Computed values

DFT (r2SCAN) run on hexagonal LaIrCd in P6̄2m finished: unit cell volume = 206.8 Å³, number of atoms in the cell = 9
DFT-PBE run on orthorhombic SrCaTiSnO₆ in Pmmm finished: unit cell volume = 128.3 Å³, number of formula units Z = 1
r2SCAN+rVV10 run on orthorhombic SrLaO₂Cl in Cmcm finished: unit cell volume (20 atoms) = 424.4 Å³, volume per atom = 21.22 Å³
SevenNet-l3i5 (machine-learned potential) run on trigonal Cu₃Ni₃Se₅S in P3m1 finished: unit cell volume = 221.6 Å³, number of formula units Z = 1, volume per atom = 18.47 Å³
r2SCAN+D4 run on orthorhombic Hg₂SiO₄ in Pbcn finished: unit cell volume = 411.9 Å³, number of atoms in the cell = 28
HSEsol run on triclinic Mg₆Cd₆Sn₁₂P₂₃I in P1 finished: unit cell volume = 1204 Å³, number of atoms in the cell = 48
DFT-PBEsol run on triclinic CsTlCu₂Br₃Cl in P1 finished: unit-cell volume (Z = 1) = 261.6 Å³, volume per atom = 32.71 Å³
optB86b-vdW run on orthorhombic GaAlB₂N₄ in Amm2 finished: unit cell volume (16 atoms) = 132.9 Å³
SevenNet-l3i5 (machine-learned potential) run on monoclinic CaLa₃InSnGe₄ in Pm finished: unit-cell volume (10 atoms) = 261.4 Å³
DFT-PBEsol run on tetragonal LaYGa₂ in P4/mmm finished: unit cell volume (4 atoms) = 94.71 Å³
PW91 run on diamond cubic Pb finished: unit-cell volume (8 atoms) = 345.7 Å³
r2SCAN+rVV10 run on rhombohedral Hg₃HfO₂F₆ in R3̄m finished: conventional cell volume (hexagonal axes, 36 atoms) = 531.4 Å³
hybrid DFT (HSE06) run on monoclinic CoNiHf₃Si₄ in Cm finished: unit cell volume (18 atoms) = 268.0 Å³
DFT-PBEsol run on orthorhombic La₆GePb₂ in Amm2 finished: unit cell volume (18 atoms) = 560.7 Å³
hybrid DFT (HSE06) run on orthorhombic K₂AgAlAs₂ in Ibam finished: unit cell volume = 668.2 Å³, number of formula units Z = 4
SevenNet-0 (machine-learned potential) run on kesterite-type Cu₂ZnSnS₄ finished: unit cell volume = 326.0 Å³, number of formula units Z = 2